At the a constant relaxation time in r²SCAN with spin-orbit coupling level, CsZnTiOF5 (space group Imma) (temperature: 600, doping: 21) shows an n-type Seebeck coefficient S (CRTA, n = 10²¹ cm⁻³, T = 600 K) of -194 μV/K and a thermopower at 600 K for hole doping of 10²¹ cm⁻³ within the constant scattering time approximation of 173 μV/K.